Computed values

r2SCAN meta-GGA gives Zr₂Ta₃Ir intermetallic (space group P6₃/mmc) a Zr 4d PDOS at EF (states/eV/Zr atom) of 0.50, a Ta 5d PDOS at EF (states/eV/Ta atom) of 0.54 and an Ir 5d PDOS at EF (states/eV/Ir atom) of 0.46.